Computed values

We ran r2SCAN on tetragonal Mg2RbCsSb2 (P4mm) and found that its cell length a is 4.916 angstrom and its unit-cell parameter c is 8.844 angstrom.
We ran r2SCAN+rVV10 on TaN(100) (Fm-3m) deposited on NbP(001) (I4_1md) and found that its shortest distance across the interface is 2.15 angstrom.
We ran r2SCAN, from the optical spectrum on Mg2HfZr3N6 (C2/m) and found that its conduction-electron plasma energy is 4.94 eV.
When cubic ZnIrMnTi (F-43m) is calculated with r2SCAN, the ΔH_f is -0.52 eV atom⁻¹.
We ran SevenNet-0 (machine-learned potential) on monoclinic cobalt digermanide (CoGe2) (C2/m) and found that its volume per atom is 14.8 A^3/atom.
We ran r2SCAN on cubic rubidium fluoride (RbF) (Pm-3m) and found that its electron band mass is 0.44 mₑ.
We ran r2SCAN+rVV10 on orthorhombic C12H14O6 (C222_1) and found that its energy above the convex hull is 196 meV/atom, its atomization energy per atom is 4.87 eV atom⁻¹ and its theoretical density is 1.51 g/cm³.
When HfZr2Sb2 (P4/mbm) is calculated with r2SCAN, the plasma energy ħω_p is 2.39 eV, the RMS Fermi velocity is 3.34 ×10⁵ m/s, the product of resistivity and mean free path is 31.9 ×10⁻¹⁶ Ω m², the minimum plasma frequency is 2.33 eV, the ħω_p (max) is 2.41 eV and the resistivity × MFP along the best axis is 30.0 ×10⁻¹⁶ Ω m².
We ran LDA on cubic OsBe4Ge (F-43m) and found that its volume per atom is 9.3 A^3/atom.
When In3GaSn2 (Cmmm) is calculated with r2SCAN, the indium 5s density of states at the Fermi energy per eV per indium atom is 0.11, the indium 5p density of states at the Fermi energy per eV per indium atom is 0.29, the gallium 4s density of states at the Fermi energy per eV per gallium atom is 0.11, the gallium 4p density of states at the Fermi energy per eV per gallium atom is 0.25, the tin 5s density of states at the Fermi energy per eV per tin atom is 0.079 and the tin 5p density of states at the Fermi energy per eV per tin atom is 0.44.
When Hf3NbC2As2 (P3m1) is calculated with r2SCAN, the volume per atom is 15.4 A^3/atom.
When glassy Si0.69Mg0.21Al0.1Ox is calculated with r2SCAN+rVV10 (remark: a learned potential made the glass), the density (d) is 2.487 g/cm³, the Young's modulus is 78.290 GPa, the average cation coordination is 4.132, the mean bond length is 1.731 angstrom and the ΔE_f is -2.988 eV atom⁻¹.
When CrFe3 (Cmmm) is calculated with r2SCAN, the plasma energy ħω_p is 5.16 eV, the RMS Fermi velocity is 4.35 ×10⁵ m/s, the product of resistivity and mean free path is 9.32 ×10⁻¹⁶ Ω m², the minimum plasma frequency is 4.29 eV, the ħω_p (max) is 5.58 eV and the resistivity × MFP along the best axis is 7.36 ×10⁻¹⁶ Ω m².
We ran r2SCAN+rVV10 on monoclinic TbTlP2Se6 (P2_1) (absolute temperature 300 K) and found that its size of cubic forces relative to harmonic forces in per cent for classical thermal motion is 17, its percent of heat-carrying phonon scattering due to four-phonon processes is 11 and its Wigner coherence term as a percentage of total κ_L is 13.
We ran r2SCAN on tetragonal Sn2PtIrLa (P4/nmm) and found that its zz component of the La electric-field-gradient tensor in its principal axis system is 5.24 ×10²¹ V/m², its La quadrupolar asymmetry parameter η_Q is 0.00, its La quadrupolar coupling magnitude is 26.1 MHz and its highest ν_NQR(La) is 5.59 MHz.
When tetragonal GaIn3Ti4 (P4/mmm) is calculated with r2SCAN, the D(E_F) is 0.53 per eV per atom.
When a strontium atom occupying a silver lattice site in tetragonal AlZn2AgSe4 (I-42m) is calculated with r2SCAN with HSE06 band edges, the transition level ε(+/0) measured from the VBM is 2.19 eV and the transition level ε(+/0) measured down from the CBM is 0.02 eV.
We ran r2SCAN on tetragonal ZnAu5Sc4 (P4/mmm) and found that its plasma energy ħω_p is 4.59 eV, its RMS Fermi velocity is 5.67 ×10⁵ m/s, its product of resistivity and mean free path is 13.8 ×10⁻¹⁶ Ω m², its minimum plasma frequency is 3.31 eV, its ħω_p (max) is 5.12 eV and its resistivity × MFP along the best axis is 11.6 ×10⁻¹⁶ Ω m².
We ran PBEsol on a neutral yttrium antisite on the indium site in tetragonal In2YBa (P4/mmm) (32-atom supercell) and found that its density of states within about 0.4 eV of the Fermi energy is 0.811 states/eV per atom.
When triclinic GaPdF6 (010) (P-1) (3.7 Å thick layer) is calculated with HSE06 (remark: doubtful: it includes the strain energy of another functional's geometry), the surface energy σ is 0.49 J/m².
When a self-localized electron in trigonal AlSiO3 (P-31m) is calculated with r2SCAN, the E_ST is 1.11 eV, the level position below the CBM is 2.55 eV and the structural distortion energy ΔE_dist is 1.44 eV.
When monoclinic Mn2Hf3Si4 (C2/m) is calculated with r2SCAN (remark: metallic, and in good metals electrons carry most of the heat), the K/G is 1.62, the longitudinal sound velocity is 5.21 km/s, the transverse elastic wave velocity v_t is 3.03 km/s, the average sound velocity is 3.36 km/s, the T_D is 400 K and the minimal lattice thermal conductivity (k_min) is 1.0 W/(m K).
When CsNaIrCl6 (P312) is calculated with HSE06, the theoretical lowest direct bandgap is 1.43 eV.
We ran r2SCAN on cubic Rh7Er4Sb6 (Im-3m) and found that its absorptive part of the interband relative permittivity at 0.5 eV is 33, its absorptive part of the interband relative permittivity at 0.75 eV is 39, its absorptive part of the interband relative permittivity at 1 eV is 27, its absorptive part of the interband relative permittivity at 1.25 eV is 26, its absorptive part of the interband relative permittivity at 1.5 eV is 22 and its absorptive part of the interband relative permittivity at 2 eV is 21.
When monoclinic ScAuAs2O7 (C2) is calculated with r2SCAN shifted to the HSE06 gap, the long-wavelength refractive index is 1.92, the optical dielectric constant is 3.68, the refractive index at a wavelength of 589 nm is 1.96, the Δn(λ → ∞) is 0.080, the birefringence Δn at 589 nm is 0.083 and the Abbe number is 31.
We ran revPBE on trigonal N6H24Sb4S3O12F12 (P3) (remark: it relaxed far from the starting structure) and found that its ΔH_f is -1.12 eV atom⁻¹.
When monoclinic PuPa2Rb2Te6 (C2/m) is calculated with r2SCAN+rVV10, the volume per atom is 41.3 A^3/atom.
When Rb5OsO6 (C2/m) is calculated with r2SCAN, the density-of-states mass of conduction electrons is 3.1 mₑ, the 300 K effective density of conduction-band states N_C is 1.4e+20 cm^-3, the gap to the next-higher conduction band in the same spin channel is 0.06 eV, the energy distance to the bottom of the conduction band of opposite spin is 0.21 eV, the effective mass of a hole (m*_h) is 10 mₑ and the hole DOS mass m_dh is 11 mₑ.
We ran r2SCAN on rhombohedral GaCuPd2Sc4 (R-3m) (remark: metallic, and in good metals electrons carry most of the heat) and found that its K/G is 2.52, its longitudinal sound velocity is 5.14 km/s, its transverse elastic wave velocity v_t is 2.62 km/s, its average sound velocity is 2.93 km/s, its T_D is 334 K and its minimal lattice thermal conductivity (k_min) is 0.84 W/(m K).
We ran r2SCAN on monoclinic lead scandium antimonate (Pb2ScSbO6) (C2/c) and found that its electron band mass is 0.38 mₑ.
We ran r2SCAN on orthorhombic Ag5Mg6 (Immm) and found that its silver 4d density of states at the Fermi energy per eV per silver atom is 0.026.
We ran r2SCAN on monoclinic W2BaTeO9 (P2_1) (absolute temperature 300 K) and found that its a-axis lattice thermal conductivity of a single 100 nm grain is 1.1 W/(m K), its grain-interior phonon thermal conductivity parallel to b at 100 nm grain size is 1.2 W/(m K) and its grain-interior phonon thermal conductivity parallel to c at 100 nm grain size is 0.82 W/(m K).